DFT results

compound, symmetry, functional, formation energy [eV per atom]
Mg3AgIn, "Pm-3m, no. 221", r2SCAN, -0.1
Sr3CaTe4, "Cmmm, no. 65", r2SCAN+rVV10, -2.0
MnGe, Pnma, r2SCAN, 0.0
SmAuAl, Pnma, r2SCAN, -0.9